{"compound": "tetragonal LaNi2GeSb", "space_group": "P4/nmm, no. 129", "method": "PBEsol+DMFT", "Sommerfeld constant [mJ/(mol K²)]": 6.790}
{"compound": "trigonal TiNi2As2", "space_group": "P-3m1, no. 164", "method": "PBEsol+DMFT", "Sommerfeld constant [mJ/(mol K²)]": 11.235}
{"compound": "trigonal MoSi5C6", "space_group": "P3m1, no. 156", "method": "PBEsol+DMFT", "Sommerfeld constant [mJ/(mol K²)]": 4.08}
{"compound": "tetragonal Pd3Ga2", "space_group": "I4/mmm, no. 139", "method": "PBEsol+DMFT", "Sommerfeld constant [mJ/(mol K²)]": 3.540}
{"compound": "orthorhombic Cr2FeAl", "space_group": "Pmmm, no. 47", "system": "+1.2% equibiaxial strain in (001)", "method": "PBEsol+DMFT", "Sommerfeld constant [mJ/(mol K²)]": 18.812}
{"compound": "tetragonal V4CrMn", "space_group": "P4/mmm, no. 123", "system": "+1.2% equibiaxial strain in (100)", "method": "PBEsol+DMFT", "Sommerfeld constant [mJ/(mol K²)]": 15.366}
{"compound": "tetragonal Ti2SiAsTe2", "space_group": "P-4m2, no. 115", "method": "PBEsol+DMFT", "Sommerfeld constant [mJ/(mol K²)]": 6.300}
{"compound": "tetragonal V2Ga", "space_group": "I4/mmm, no. 139", "method": "PBEsol+DMFT", "Sommerfeld constant [mJ/(mol K²)]": 8.517}
{"compound": "ScTiCu4Ga2", "space_group": "P4/mmm", "method": "PBEsol+DMFT", "Sommerfeld constant [mJ/(mol K²)]": 23.432}
{"compound": "monoclinic PtNi6Zn2", "space_group": "C2/m, no. 12", "system": "(100) surface, 7.6 Å slab", "method": "PBEsol+DMFT", "Sommerfeld constant [mJ/(mol K²)]": 162.18}
{"compound": "orthorhombic Y2TiFe3Ge4", "space_group": "C222, no. 21", "system": "at the lattice parameters of Y2MnFe3Ge4", "method": "PBEsol+DMFT", "Sommerfeld constant [mJ/(mol K²)]": 79.16}
{"compound": "monoclinic NbPt2Se4Te2", "space_group": "C2/m, no. 12", "method": "PBEsol+DMFT", "Sommerfeld constant [mJ/(mol K²)]": 32.391}